crystal; space group; case; method; result
tetragonal SrCoNiGe2; I-4m2, tetragonal; -; r2SCAN meta-GGA; "E_above_hull 0.0 meV atom⁻¹; E_coh 4.24 eV atom⁻¹; N(E_F) 0.40 per eV per atom; unenhanced Sommerfeld coefficient γ 4.75 mJ/(mol K²); volumetric mass density 6.51 g/cm^3"
YMg2Pt2; Cmc21; -; r2SCAN meta-GGA; "E_above_hull 71 meV atom⁻¹; E_coh 4.69 eV atom⁻¹; N(E_F) 0.43 per eV per atom; unenhanced Sommerfeld coefficient γ 5.10 mJ/(mol K²); volumetric mass density 8.69 g/cm^3; energy of formation including the spin-orbit interaction -0.884 eV atom⁻¹"
Ba4Sn3O10; I4/mmm; -; r2SCAN meta-GGA; "phonon entropy S_ph(50 K) 32 J/(mol K); phonon entropy S_ph(100 K) 122 J/(mol K); phonon entropy S_ph(200 K) 292 J/(mol K); phonon entropy S_ph(298 K) 425 J/(mol K); phonon entropy S_ph(600 K) 692 J/(mol K); phonon entropy S_ph(1000 K) 901 J/(mol K)"
rhombohedral KTl2UI6; R3, rhombohedral; -; r²SCAN+U; "isochoric molar heat capacity at 50 K 191 J/(mol K); isochoric molar heat capacity at 100 K 231 J/(mol K); isochoric molar heat capacity at 200 K 244 J/(mol K); isochoric molar heat capacity at 298 K 247 J/(mol K); isochoric molar heat capacity at 600 K 249 J/(mol K); isochoric molar heat capacity at 1000 K 249 J/(mol K)"
tetragonal Ir2CoNi; I-4m2, tetragonal; (100) surface plane, t_film = 7.2 Å; PBEsol+DMFT; linear specific heat coefficient γ 34.720 mJ/(mol K²)
orthorhombic ZnNiSnO4; Imma, orthorhombic; -; r²SCAN+U; "isochoric molar heat capacity at 50 K 16.8 J/(mol K); isochoric molar heat capacity at 100 K 51.1 J/(mol K); isochoric molar heat capacity at 200 K 105.7 J/(mol K); isochoric molar heat capacity at 298 K 134.4 J/(mol K); isochoric molar heat capacity at 600 K 162.4 J/(mol K); isochoric molar heat capacity at 1000 K 170.1 J/(mol K)"
Sr3Pt2; R-3; -; r2SCAN meta-GGA; "E_above_hull 0.0 meV atom⁻¹; E_coh 4.16 eV atom⁻¹; N(E_F) 0.39 per eV per atom; unenhanced Sommerfeld coefficient γ 4.65 mJ/(mol K²); volumetric mass density 7.29 g/cm^3; energy of formation including the spin-orbit interaction -0.754 eV atom⁻¹"
orthorhombic Ca2CdSb2; Pnma, orthorhombic; -; r²SCAN+rVV10; "isochoric molar heat capacity at 50 K 55.5 J/(mol K); isochoric molar heat capacity at 100 K 95.5 J/(mol K); isochoric molar heat capacity at 200 K 116.0 J/(mol K); isochoric molar heat capacity at 298 K 120.5 J/(mol K); isochoric molar heat capacity at 600 K 123.5 J/(mol K); isochoric molar heat capacity at 1000 K 124.5 J/(mol K)"
Cu2CoO3; Pmmn; -; harmonic phonons (r²SCAN, with PBEsol+U's Born charges); "harmonic vibrational entropy at 298 K from r2SCAN 132.6 J/(mol K); harmonic phonon specific heat C_ph at 298 K using the r2SCAN functional 123.0 J/(mol K); r2SCAN maximum zone-center phonon frequency without the nonanalytic correction 555 cm^-1; frequency of the most unstable phonon mode from r2SCAN (negative, or 0 if all modes are stable) 0 cm^-1; r2SCAN-calculated lowest optical vibrational frequency at Γ (minus sign for imaginary modes) 82 cm^-1; r²SCAN mean phonon frequency 300 cm^-1"
orthorhombic Y6ZnGa2; Immm, orthorhombic; -; r2SCAN meta-GGA; "E_above_hull 24 meV atom⁻¹; E_coh 3.97 eV atom⁻¹; N(E_F) 0.56 per eV per atom; unenhanced Sommerfeld coefficient γ 11.79 mJ/(mol K²); volumetric mass density 5.05 g/cm^3"
cubic barium magnesium tungstate (Ba2MgWO6); Fm-3m, cubic; -; a learned potential, harmonic, on a structure that the potential relaxed and DFT didn't; "MLIP ratio of the top to the bottom of the first phonon gap (1 if gapless) 1.08; vibrational zero-point energy calculated with a machine learning force field 61.2 meV atom⁻¹; vibrational contribution to the entropy at T = 298 K (ML potential) 216 J/(mol K)"
monoclinic NbSe2Br2; C2/m, monoclinic; -; r²SCAN+rVV10; "phonon entropy S_ph(50 K) 24.5 J/(mol K); phonon entropy S_ph(100 K) 67.5 J/(mol K); phonon entropy S_ph(200 K) 135.5 J/(mol K); phonon entropy S_ph(298 K) 181.0 J/(mol K); phonon entropy S_ph(600 K) 265.0 J/(mol K); phonon entropy S_ph(1000 K) 328.5 J/(mol K)"
orthorhombic Sc6Ir5Zn; Immm, orthorhombic; -; r2SCAN meta-GGA; "E_above_hull 7 meV atom⁻¹; E_coh 6.12 eV atom⁻¹; N(E_F) 0.37 per eV per atom; unenhanced Sommerfeld coefficient γ 10.6 mJ/(mol K²); volumetric mass density 10.68 g/cm^3; energy of formation including the spin-orbit interaction -0.999 eV atom⁻¹"
orthorhombic CuMnO3F; Imma, orthorhombic; -; r2SCAN meta-GGA; "E_above_hull 105 meV atom⁻¹; E_coh 4.25 eV atom⁻¹; N(E_F) 0.08 per eV per atom; unenhanced Sommerfeld coefficient γ 1.08 mJ/(mol K²); volumetric mass density 5.41 g/cm^3"
hexagonal HfZrAu2Ga2; P-6m2, hexagonal; -; r2SCAN meta-GGA; "E_above_hull 0.0 meV atom⁻¹; E_coh 4.74 eV atom⁻¹; N(E_F) 0.29 per eV per atom; unenhanced Sommerfeld coefficient γ 4.14 mJ/(mol K²); volumetric mass density 12.12 g/cm^3; energy of formation including the spin-orbit interaction -0.675 eV atom⁻¹"
ZrTiF6; R-3m; -; r²SCAN+U; "isochoric molar heat capacity at 50 K 44.0 J/(mol K); isochoric molar heat capacity at 100 K 94.4 J/(mol K); isochoric molar heat capacity at 200 K 147.2 J/(mol K); isochoric molar heat capacity at 298 K 169.6 J/(mol K); isochoric molar heat capacity at 600 K 191.2 J/(mol K); isochoric molar heat capacity at 1000 K 196.0 J/(mol K)"